Simulation summary

Calculations on SrCaCoF₇ [#62] with r2SCAN+U shifted to the HSE06 gap yield a long-wavelength index of refraction of 1.50, a high-frequency relative permittivity of 2.26, a RI at 589 nm of 1.52, a long-wavelength birefringence of 0.039, a Δn at 589 nm of 0.045 and an Abbe number V_d of 43.

Calculations on MgTi2O4 [P21] with r2SCAN+U shifted to the HSE06 gap yield a long-wavelength index of refraction of 2.07, a high-frequency relative permittivity of 4.29, a RI at 589 nm of 2.22, a long-wavelength birefringence of 0.275, a Δn at 589 nm of 0.457 and an E_onset (direct absorption, α = 1/μm) of 2.32 eV.

With r2SCAN+U shifted to the HSE06 gap, we obtain for NiV₂(PO₄)₃ [#2] a long-wavelength index of refraction of 2.06, a high-frequency relative permittivity of 4.22, a RI at 589 nm of 1.36, a long-wavelength birefringence of 0.255, a Δn at 589 nm of 0.857 and an E_onset (direct absorption, α = 1/μm) of 1.41 eV.

With r2SCAN shifted to the HSE06 gap, we obtain for EuPaO₄ [#166] a long-wavelength index of refraction of 2.06, a high-frequency relative permittivity of 4.24, a RI at 589 nm of 2.09, a long-wavelength birefringence of 0.071, a Δn at 589 nm of 0.075 and an Abbe number V_d of 42.

Calculations on Li5TaO5 [C2/c] with r2SCAN shifted to the HSE06 gap yield a long-wavelength index of refraction of 1.76, a high-frequency relative permittivity of 3.10, a RI at 589 nm of 1.79, a long-wavelength birefringence of 0.032, a Δn at 589 nm of 0.035 and an Abbe number V_d of 43.

Calculations on CoAuS2 [R-3m] with r2SCAN shifted to the HSE06 gap yield a long-wavelength index of refraction of 3.24, a high-frequency relative permittivity of 10.5, a RI at 589 nm of 3.67, a long-wavelength birefringence of 0.117, a Δn at 589 nm of 0.126 and an E_onset (direct absorption, α = 1/μm) of 2.70 eV.

With r2SCAN+rVV10 shifted to the HSE06 gap, we obtain for BaCaAsF [#129] a long-wavelength index of refraction of 2.35, a high-frequency relative permittivity of 5.52, a RI at 589 nm of 2.63, a long-wavelength birefringence of 0.003, a Δn at 589 nm of 0.077 and an E_onset (direct absorption, α = 1/μm) of 2.43 eV.

With r2SCAN shifted to the HSE06 gap, we obtain for monoclinic WO3 [P21/c] a long-wavelength index of refraction of 2.28, a high-frequency relative permittivity of 5.19, a RI at 589 nm of 2.39, a long-wavelength birefringence of 0.117, a Δn at 589 nm of 0.165 and an Abbe number V_d of 15. In the lab, WO3 (P21/c) shows a refractive index of 2.5 (single crystal, 298 K, mean of principal indices, modified Chaulnes method), an electronic permittivity of 5 (300 K) and a size of the birefringence of 0.42 (single crystal, 298 K, maximum birefringence, modified Chaulnes method).